Simulation summary

Cs3K3MnCl8 [R-3m, no. 166] was studied in r2SCAN+U+rVV10, where its N_V (300 K) equals 1.5e+21 per cm³, its energy offset ΔE to the next same-spin valence band equals 0.00 eV and its E_VBM − E_VBM(opposite spin) equals 0.91 eV.